{"compound": "InSn₂Te₂Br", "space_group": "P2₁/m", "method": "r2SCAN+rVV10", "magnetic moment [μB per formula unit]": 0.00}
{"compound": "TiO(OH)₂ (titanium(IV) oxyhydroxide)", "space_group": "Ima2", "method": "r2SCAN+rVV10", "magnetic moment [μB per formula unit]": 0.00}
{"compound": "monoclinic yttrium sesquioxide", "space_group": "C2/m", "method": "r2SCAN", "magnetic moment [μB per formula unit]": 0.00}
{"compound": "Sr₃CuFe₂O₉", "space_group": "P3̄m1", "method": "r2SCAN+U", "magnetic moment [μB per formula unit]": 6.09}